CaIn<sub>9</sub>Ir<sub>2</sub> [P6/mmm, #191], 193Ir Mössbauer spectroscopy / r2SCAN / isomer shift (IS) at the Ir site relative to Ir metal: -0.51 mm/s
GaIrMo [I4mm, #107], 193Ir Mössbauer spectroscopy / r2SCAN / isomer shift (IS) at the Ir site relative to Ir metal: 0.28 mm/s
IrPt2Zn8 [Immm], 193Ir Mössbauer spectrum / r2SCAN / isomer shift (IS) at the Ir site relative to Ir metal: -0.65 mm/s
Ba5IrSb2 [Pnma], 193Ir Mössbauer spectrum / r2SCAN+rVV10 / isomer shift (IS) at the Ir site relative to Ir metal: 2.68 mm/s
Ge<sub>2</sub>IrRhY [I-4m2, #119], 193Ir Mössbauer spectroscopy / r2SCAN / isomer shift (IS) at the Ir site relative to Ir metal: -0.54 mm/s
ordered IrSn<sub>0.5</sub>Ge<sub>0.5</sub> [Pmmn, #59], 193Ir Mössbauer spectroscopy / r2SCAN / isomer shift (IS) at the Ir site relative to Ir metal: -0.45 mm/s
Cl<sub>7</sub>Cs<sub>3</sub>Ir [P4/mbm, #127], 193Ir Mössbauer spectroscopy / r2SCAN+rVV10 / isomer shift (IS) at the Ir site relative to Ir metal: -1.06 mm/s
Al<sub>4</sub>IrPtSr<sub>2</sub> [Amm2, #38], 193Ir Mössbauer spectroscopy / r2SCAN / isomer shift (IS) at the Ir site relative to Ir metal: 1.14 mm/s